SrRu2O6 (strontium ruthenium oxide) in P-31m, No. 162, (10-10) slab, terminated by 2 O, with Ru beneath / r²SCAN / computed surface band gap: 0.39 eV
La4Ga2O9 (lanthanum gallium oxide) in P21/c, No. 14, (010) slab, terminated by 2 Ga, with 2 O, a half layer of O, 2 O and 2 La beneath / r²SCAN / computed surface band gap: 3.33 eV
(110)-oriented wurtz-stannite Cu2ZnSiS4 surface, ZnS-terminated, with CuS beneath / r²SCAN / computed surface band gap: 1.79 eV
Mg3Fe2O7 (magnesium iron oxide) in Cmc21, No. 36, (110) slab, O-terminated, with Mg and O beneath / r2SCAN+U / computed surface band gap: 0.16 eV
Cs2NaYCl6 in Fm-3m, (100) surface, ending in half a plane of Cs2Cl2 over NaYCl4 / r2SCAN+rVV10 / computed surface band gap: 5.59 eV
CuFeS2 in I-42d, (101) surface, ending in half a plane of S over Fe, S and Cu / r²SCAN / computed surface band gap: 0.35 eV
HgCd2S3 (mercury cadmium sulfide) in Cmc21, No. 36, (010) slab, HgCd2S3-terminated, with HgCd2S3 beneath / r2SCAN+rVV10 / computed surface band gap: 0.86 eV
Sc2Te3 (scandium telluride) in P21/m, No. 11, (10-1) slab, Te-terminated, with Te and Sc beneath / r2SCAN+rVV10 / computed surface band gap: 0.46 eV